Simulation summary

YNiIn (No. 189) / DFT (PBEsol) / volume of the unit cell: 174.9 Å³ / number of formula units Z: 3
Ca4PdO5 (No. 87) / r2SCAN+rVV10 / volume of the unit cell: 261.2 Å³ / number of formula units Z: 2
Ba2Au3 (No. 63) / r2SCAN meta-GGA / volume of the unit cell (Z = 4): 616.6 Å³
NaNpW2O8 (No. 82) / r2SCAN+U / volume of the unit cell: 325.0 Å³ / number of atoms in the cell: 24
Sr2Pd2Bi3 (Cmcm) / r2SCAN+rVV10 / volume of the unit cell: 769.2 Å³ / number of formula units Z: 4 / volume per atom: 27.47 Å³
Fe2CoNi (No. 99) / DFT (PBEsol) / volume of the unit cell: 131.5 Å³ / number of atoms in the cell: 12
senarmontite (antimony trioxide) / HSE06 hybrid DFT / volume of the unit cell: 1522 Å³ / number of atoms in the cell: 80 / volume per atom: 19.02 Å³
TaV6Sn6 (P6/mmm) / DFT (PBE) / volume of the unit cell: 235.2 Å³ / number of atoms in the cell: 13
Ag2AuSc2GaO6 (No. 164) / r2SCAN meta-GGA / volume of the unit cell: 158.3 Å³ / number of atoms in the cell: 12
Tm2CuGe2O8 (No. 8) / HSE06 hybrid DFT / volume of the unit cell: 611.0 Å³ / number of atoms in the cell: 52
La2GeS (No. 166) / r2SCAN meta-GGA / volume of the unit cell (hexagonal axes): 344.0 Å³ / number of atoms in the cell: 12 / volume per atom: 28.67 Å³
K3Cl2Br (I4/mmm) / DFT (PBEsol) / volume of the unit cell (Z = 2): 385.6 Å³
PtAuZn2Ge2 (No. 166) / DFT (PBE) / volume of the unit cell (hexagonal axes, Z = 3): 337.0 Å³ / volume per atom: 18.72 Å³
alpha-tin (No. 227) / rVV10 / volume of the unit cell (8 atoms): 299.3 Å³
LaY2ZrO (No. 123) / SCAN+rVV10 / volume of the unit cell (5 atoms): 116.9 Å³
C7H3F2Sb (No. 11) / HSE06+D3(BJ) / volume of the unit cell: 330.0 Å³ / number of atoms in the cell: 26
CuAgIn2Se4 (No. 82) / DFT (PBEsol) / volume of the unit cell (16 atoms): 410.0 Å³ / volume per atom: 25.62 Å³
CaZrNi2Sb2 (R3m) / r2SCAN meta-GGA / volume of the unit cell (hexagonal axes, Z = 3): 366.3 Å³
Rb2NaTa3O9 (No. 164) / r2SCAN-L / volume of the unit cell: 194.1 Å³ / number of formula units Z: 1
HfAg3 (No. 221) / SevenNet-0 (machine-learned potential) / volume of the unit cell: 74.45 Å³ / number of formula units Z: 1
VFeIr2 (Pmmm) / r2SCAN meta-GGA (remark: doubtful) / volume of the unit cell (Z = 1): 54.15 Å³
TiO2 (P63/mmc) / DFT (PBEsol) / volume of the unit cell: 291.1 Å³ / number of atoms in the cell: 12 / volume per atom: 24.26 Å³
NaNCO (No. 160) / DFT-LDA / volume of the unit cell (hexagonal axes): 154.6 Å³ / number of formula units Z: 3
W2AlC (No. 194) / PET-MAD-S 1.6 (machine-learned potential) / volume of the unit cell (Z = 2): 106.0 Å³